| Compound | Symmetry | Theory | Polycrystalline shear wave velocity [km s⁻¹] | Debye temperature from elastic wave velocities [K] |
|---|---|---|---|---|
| CuAgGa2Se4 | I-4 | GGA-PBEsol | 2.057 | 242.0 |
| Ca2Ge4Se3S3 | P2/m | GGA-PBEsol | 3.077 | 363.2 |